Computed values

According to r2SCAN, Fe2NiPt in I-4m2 has a formation energy of -0.2 eV/atom.